orthorhombic scandium bismuth telluride Sc<sub>3</sub>Bi<sub>2</sub>Te (Fddd) by r2SCAN+rVV10 => ΔE<sub>hull</sub> 20 meV atom⁻¹, cohesive energy of the solid 4.39 eV/atom, electronic density of states at the Fermi level N(E<sub>F</sub>) 0.40 per eV per atom, γ<sub>band</sub> 5.64 mJ/(mol K²), ρ 7.17 g/cm³, formation energy per atom including spin-orbit coupling -1.003 eV/atom
monoclinic NiSe<sub>2</sub>I (C2/m) by r2SCAN+rVV10 => ΔE<sub>hull</sub> 45 meV atom⁻¹, cohesive energy of the solid 3.16 eV/atom, electronic density of states at the Fermi level N(E<sub>F</sub>) 0.44 per eV per atom, γ<sub>band</sub> 4.20 mJ/(mol K²), ρ 5.42 g/cm³, formation energy per atom including spin-orbit coupling -0.216 eV/atom
monoclinic strontium nickel germanide SrNi<sub>3</sub>Ge<sub>2</sub> (C2/m) by r2SCAN => ΔE<sub>hull</sub> 52 meV atom⁻¹, cohesive energy of the solid 4.33 eV/atom, electronic density of states at the Fermi level N(E<sub>F</sub>) 0.68 per eV per atom, γ<sub>band</sub> 9.54 mJ/(mol K²), ρ 6.86 g/cm³
tetragonal intermetallic Sc<sub>12</sub>ZrAl<sub>3</sub> (P4/mmm) by r2SCAN => ΔE<sub>hull</sub> 52 meV atom⁻¹, cohesive energy of the solid 4.22 eV/atom, electronic density of states at the Fermi level N(E<sub>F</sub>) 0.84 per eV per atom, γ<sub>band</sub> 31.7 mJ/(mol K²), ρ 3.28 g/cm³
tetragonal scandium hafnium arsenide Sc<sub>2</sub>HfAs<sub>2</sub> (P4/mbm) by r2SCAN => ΔE<sub>hull</sub> 105 meV atom⁻¹, cohesive energy of the solid 5.20 eV/atom, electronic density of states at the Fermi level N(E<sub>F</sub>) 0.45 per eV per atom, γ<sub>band</sub> 5.30 mJ/(mol K²), ρ 7.18 g/cm³, formation energy per atom including spin-orbit coupling -1.170 eV/atom
rhombohedral Y<sub>8</sub>As<sub>3</sub>PSe<sub>4</sub> (R-3m) by r2SCAN => ΔE<sub>hull</sub> 2 meV atom⁻¹, cohesive energy of the solid 5.44 eV/atom, electronic density of states at the Fermi level N(E<sub>F</sub>) 0.36 per eV per atom, γ<sub>band</sub> 13.4 mJ/(mol K²), ρ 5.51 g/cm³
monoclinic Y<sub>4</sub>SiAsS<sub>2</sub> (P2/m) by r2SCAN => ΔE<sub>hull</sub> 18 meV atom⁻¹, cohesive energy of the solid 5.59 eV/atom, electronic density of states at the Fermi level N(E<sub>F</sub>) 0.21 per eV per atom, γ<sub>band</sub> 4.00 mJ/(mol K²), ρ 4.67 g/cm³
Mg3Pd4Sn2 (P-3m1) by r2SCAN => ΔE<sub>hull</sub> 48 meV atom⁻¹, cohesive energy of the solid 3.73 eV/atom, electronic density of states at the Fermi level N(E<sub>F</sub>) 0.29 per eV per atom, γ<sub>band</sub> 6.12 mJ/(mol K²), ρ 7.95 g/cm³, formation energy per atom including spin-orbit coupling -0.604 eV/atom
monoclinic intermetallic Hf<sub>2</sub>IrGa (P2<sub>1</sub>/m) by r2SCAN => ΔE<sub>hull</sub> 4 meV atom⁻¹, cohesive energy of the solid 6.50 eV/atom, electronic density of states at the Fermi level N(E<sub>F</sub>) 0.37 per eV per atom, γ<sub>band</sub> 3.48 mJ/(mol K²), ρ 13.85 g/cm³, formation energy per atom including spin-orbit coupling -0.835 eV/atom
ScFe4Ru (F-43m) by r2SCAN => ΔE<sub>hull</sub> 88 meV atom⁻¹, cohesive energy of the solid 4.93 eV/atom, electronic density of states at the Fermi level N(E<sub>F</sub>) 0.22 per eV per atom, γ<sub>band</sub> 3.06 mJ/(mol K²), ρ 7.50 g/cm³
tetragonal Ba<sub>5</sub>SiAt<sub>4</sub> (I4/m) by r2SCAN+rVV10 => ΔE<sub>hull</sub> 0.0 meV atom⁻¹, electronic density of states at the Fermi level N(E<sub>F</sub>) 0.52 per eV per atom, γ<sub>band</sub> 12.2 mJ/(mol K²), ρ 5.80 g/cm³, formation energy per atom including spin-orbit coupling -1.184 eV/atom
tetragonal lanthanum nickel zinc phosphide La<sub>2</sub>Ni<sub>4</sub>ZnP<sub>3</sub> (P-4m2) by r2SCAN => ΔE<sub>hull</sub> 58 meV atom⁻¹, cohesive energy of the solid 4.75 eV/atom, electronic density of states at the Fermi level N(E<sub>F</sub>) 0.56 per eV per atom, γ<sub>band</sub> 13.1 mJ/(mol K²), ρ 7.16 g/cm³
hexagonal intermetallic Sc<sub>3</sub>PtAu<sub>2</sub>In<sub>3</sub> (P-62m) by r2SCAN => ΔE<sub>hull</sub> 0.0 meV atom⁻¹, cohesive energy of the solid 4.38 eV/atom, electronic density of states at the Fermi level N(E<sub>F</sub>) 0.39 per eV per atom, γ<sub>band</sub> 8.37 mJ/(mol K²), ρ 9.83 g/cm³, formation energy per atom including spin-orbit coupling -0.869 eV/atom
monoclinic intermetallic BaPdZn<sub>11</sub> (C2/m) by r2SCAN => ΔE<sub>hull</sub> 98 meV atom⁻¹, cohesive energy of the solid 1.90 eV/atom, electronic density of states at the Fermi level N(E<sub>F</sub>) 0.41 per eV per atom, γ<sub>band</sub> 12.5 mJ/(mol K²), ρ 7.36 g/cm³
monoclinic barium molybdenum hydride BaMo<sub>2</sub>H<sub>8</sub> (Cm) by r2SCAN => ΔE<sub>hull</sub> 21 meV atom⁻¹, cohesive energy of the solid 3.06 eV/atom, electronic density of states at the Fermi level N(E<sub>F</sub>) 0.019 per eV per atom, γ<sub>band</sub> 0.6 mJ/(mol K²), ρ 5.03 g/cm³
monoclinic intermetallic CoPd<sub>6</sub>Pt (C2/m) by r2SCAN => ΔE<sub>hull</sub> 28 meV atom⁻¹, cohesive energy of the solid 4.39 eV/atom, electronic density of states at the Fermi level N(E<sub>F</sub>) 1.11 per eV per atom, γ<sub>band</sub> 20.88 mJ/(mol K²), ρ 12.66 g/cm³, formation energy per atom including spin-orbit coupling -0.018 eV/atom
orthorhombic intermetallic InGa<sub>2</sub>Sn<sub>4</sub> (Cmmm) by r2SCAN => ΔE<sub>hull</sub> 165 meV atom⁻¹, cohesive energy of the solid 2.85 eV/atom, electronic density of states at the Fermi level N(E<sub>F</sub>) 0.48 per eV per atom, γ<sub>band</sub> 7.91 mJ/(mol K²), ρ 6.81 g/cm³, formation energy per atom including spin-orbit coupling 0.167 eV/atom
monoclinic CaIn(PO<sub>4</sub>)<sub>2</sub> (C2/m) by r2SCAN => ΔE<sub>hull</sub> 102 meV atom⁻¹, cohesive energy of the solid 5.23 eV/atom, electronic density of states at the Fermi level N(E<sub>F</sub>) 0.33 per eV per atom, γ<sub>band</sub> 9.4 mJ/(mol K²), ρ 3.66 g/cm³
Zr3Mo (P4/mmm) by r2SCAN => ΔE<sub>hull</sub> 98 meV atom⁻¹, cohesive energy of the solid 5.63 eV/atom, electronic density of states at the Fermi level N(E<sub>F</sub>) 1.42 per eV per atom, γ<sub>band</sub> 13.40 mJ/(mol K²), ρ 7.33 g/cm³
orthorhombic intermetallic Mg<sub>5</sub>Ir<sub>3</sub> (Cmmm) by r2SCAN => ΔE<sub>hull</sub> 70 meV atom⁻¹, cohesive energy of the solid 4.05 eV/atom, electronic density of states at the Fermi level N(E<sub>F</sub>) 0.25 per eV per atom, γ<sub>band</sub> 4.80 mJ/(mol K²), ρ 9.28 g/cm³, formation energy per atom including spin-orbit coupling -0.281 eV/atom
orthorhombic Sc<sub>4</sub>GaCSb (Cmcm) by r2SCAN => ΔE<sub>hull</sub> 24 meV atom⁻¹, cohesive energy of the solid 5.02 eV/atom, electronic density of states at the Fermi level N(E<sub>F</sub>) 0.09 per eV per atom, γ<sub>band</sub> 1.54 mJ/(mol K²), ρ 4.50 g/cm³, formation energy per atom including spin-orbit coupling -0.857 eV/atom
tetragonal intermetallic Y<sub>2</sub>Ni<sub>2</sub>Au (P4/mbm) by r2SCAN => ΔE<sub>hull</sub> 60 meV atom⁻¹, cohesive energy of the solid 4.74 eV/atom, electronic density of states at the Fermi level N(E<sub>F</sub>) 0.73 per eV per atom, γ<sub>band</sub> 8.55 mJ/(mol K²), ρ 8.70 g/cm³, formation energy per atom including spin-orbit coupling -0.556 eV/atom
orthorhombic scandium rhodium boride Sc<sub>2</sub>RhB<sub>6</sub> (Pbam) by r2SCAN => ΔE<sub>hull</sub> 0.0 meV atom⁻¹, cohesive energy of the solid 6.41 eV/atom, electronic density of states at the Fermi level N(E<sub>F</sub>) 0.30 per eV per atom, γ<sub>band</sub> 6.48 mJ/(mol K²), ρ 4.98 g/cm³
LaPdAl3 (I-4m2) by r2SCAN => ΔE<sub>hull</sub> 75 meV atom⁻¹, cohesive energy of the solid 4.43 eV/atom, electronic density of states at the Fermi level N(E<sub>F</sub>) 0.44 per eV per atom, γ<sub>band</sub> 5.20 mJ/(mol K²), ρ 5.32 g/cm³